First-principles data

formula	symmetry	functional	result
AlGaPSb	R3m	PET-OMAD-S+D3(BJ) (machine-learned potential)	volume of the conventional unit cell (hexagonal axes) 280.9 Å³; number of formula units Z 3
CdHgO₂	C2/m	r²SCAN	conventional cell volume 129.0 Å³; number of formula units Z 2
GaAgSi₂P₄	I4̄	r²SCAN	cell volume V 312.2 Å³; number of atoms in the cell 16
AuRbI₄O₁₂	C2	PBEsol	conventional cell volume (Z = 2) 577.6 Å³
PuPbKCl₆	P4₂nm	r2SCAN+U	conventional cell volume 608.9 Å³; number of atoms in the cell 18
Ba2InWO6	I4/mmm	r2SCAN+U	unit cell volume 284.0 Å³; number of formula units Z 2
PdSeS	P2₁3	PBE	unit cell volume 229.1 Å³; number of formula units Z 4
2H-GaCuO₂	P6₃/mmc	PBEsol	volume of the unit cell (Z = 2) 87.53 Å³; volume per atom 10.94 Å³
NaMnO2	P-1	PBE+U	unit cell volume (4 atoms) 45.46 Å³
TiZrSr₂O₆	P4/mmm	r²SCAN	volume of the conventional unit cell 132.0 Å³; number of formula units Z 1
Mn₃PO₇	R3m	LDA	unit cell volume (hexagonal axes, 33 atoms) 367.2 Å³
BaScO2F	P4/mmm	PBEsol	cell volume V (5 atoms) 71.89 Å³; volume per atom 14.38 Å³